We ran r2SCAN+rVV10 on Na2AgSb [No. 63] and found that its lattice thermal conductivity in its worst direction at 300 K by the Boltzmann equation in r2SCAN is 1.14 W/(m K), its share of the lattice thermal conductivity that is tunnelling between modes in r2SCAN with dispersion forces at 300 K is 8 %, its mean width of the phonons, as a share of their frequency, in r2SCAN with dispersion forces at 300 K is 3.8 %, its ratio of the best direction's lattice thermal conductivity to the worst's at 300 K by the Boltzmann equation in r2SCAN is 1.64, its free path beyond which half of the heat is carried at 300 K by the Boltzmann equation in r2SCAN is 20.7 nm and its mean lattice thermal conductivity with one isotope of each element at 300 K by the Boltzmann equation in r2SCAN is 1.41 W/(m K).